{"formula": "PdF5", "sg": "C2/c", "case": "neutral F vacancy (site 3 of 3), 36-atom cell", "xc": "r2SCAN+rVV10", "density of states N(E) averaged over approximately EF ± 0.4 eV [states/eV per atom]": 0.776}
{"formula": "C10H12Cl2AgN4O2", "sg": "P-1", "case": "at 1.5 GPa", "xc": "SOGGA", "remark": "doubtful: the average over energy may be far from the value at the Fermi level itself, and can even change the other way", "density of states N(E) averaged over approximately EF ± 0.4 eV [states/eV per atom]": 0.087}
{"formula": "Ta3GaC2", "sg": "P63/mmc, hexagonal", "case": "neutral vacant C site, 48-atom cell", "xc": "r²SCAN", "density of states N(E) averaged over approximately EF ± 0.4 eV [states/eV per atom]": 0.266}
{"formula": "MnFe8Pt2Pd", "sg": "Amm2, orthorhombic", "case": "+6.75% shear strain between [001] and [010]", "xc": "EV93", "remark": "not the ground state; doubtful: the cells may differ in a second way, such as a distortion that only some of them made, so their differences needn't come from the stated change", "density of states N(E) averaged over approximately EF ± 0.4 eV [states/eV per atom]": 0.876}
{"formula": "CsUTiTe5", "sg": "Pmma, orthorhombic", "xc": "HSE", "density of states N(E) averaged over approximately EF ± 0.4 eV [states/eV per atom]": 0.258, "spin polarization near EF [%]": 10.14, "highest spin moment of any atom [Bohr magnetons]": 1.995}
{"formula": "NbWRuNi", "sg": "P-1, triclinic", "xc": "LDA", "density of states N(E) averaged over approximately EF ± 0.4 eV [states/eV per atom]": 0.768}
{"formula": "Ba3Sr3Pb2SbGe3", "sg": "C2, monoclinic", "case": "+2% biaxial strain in the (010) plane, other dimensions held", "xc": "HSE", "density of states N(E) averaged over approximately EF ± 0.4 eV [states/eV per atom]": 0.443}
{"formula": "PuZnPd", "sg": "Imma, orthorhombic", "xc": "HSE", "density of states N(E) averaged over approximately EF ± 0.4 eV [states/eV per atom]": 0.571, "spin polarization near EF [%]": 6.33, "highest spin moment of any atom [Bohr magnetons]": 5.063}